DFT results

DFT-r2SCAN predicts that FePdCo3 [Cmcm] has an electronic DOS in a window of about ±0.4 eV centered on the Fermi energy of 0.802 states/eV per atom, a spin polarization ratio near the Fermi energy of -66.76 % and a largest local magnetic moment (spin contribution) of 3.019 Bohr magnetons.

r2SCAN with HSE06 band edges gives interstitial H in CaY2ZrO6 [R3] (in the growth that favours it most) an energy of formation for net charge +1 with the electron chemical potential at the VBM of -2.05 eV and an energy of formation for net charge -1 with the electron chemical potential at the VBM of 5.82 eV.

DFT-r2SCAN gives Sr4N2S [Cmcm] a centroid of the Sr-projected phonon DOS of 125 cm-1, a centroid of the N-projected phonon DOS of 299 cm-1 and a centroid of the S-projected phonon DOS of 188 cm-1.

DFT-r2SCAN gives RhHf [P4/mmm] (in the TaRh lattice) a B0 of 262 GPa.

r2SCAN with HSE06 band edges predicts that Mg3ZnO4 [Cm] (remark: only lower bounds) has a p-type pinning level above the valence band edge of 0.24 eV and an n-type doping limit below the CBM of -0.85 eV.

DFT-r2SCAN gives Cu2SiTe2Se [Cmc21] (calculated at 300 K) a frequency at 50% cumulative lattice thermal conductivity for 100 nm grains of 45 cm-1 and a frequency at 90% cumulative lattice thermal conductivity for 100 nm grains of 102 cm-1.

DFT-r2SCAN gives Os3IrBa2O12 [C2] an E_coh per atom of 5.46 eV atom⁻¹, a mass density of 7.88 g/cm3 and a ΔEf with SOC of -1.600 eV atom⁻¹.

DFT-r2SCAN gives Fe2Co [C2/m] a partial DOS of Fe 3d states at EF per eV and Fe atom of 0.28 and a partial DOS of Co 3d states at EF per eV and Co atom of 0.22.

DFT-r2SCAN predicts that AlB2-type MnB2 has a maximum ρλ over the transport axes of 41.1 ×10⁻¹⁶ Ω m².

DFT-r2SCAN gives beta-MoAg2O4 a mean Bader basin volume V_Bader of Ag of 17.0 Å³, a mean Bader basin volume V_Bader of Mo of 11.2 Å³ and a mean Bader basin volume V_Bader of O of 13.8 Å³.

DFT-r2SCAN predicts that Ca5Ag [Pnma] has an average partial charge on calcium by Bader partitioning of 0.67 e and an average partial charge on silver by Bader partitioning of -3.36 e.

DFT-HSE06 predicts that Mg2SnCa2Se5 [I4mm] has a computed minimum direct energy gap of 0.733 eV.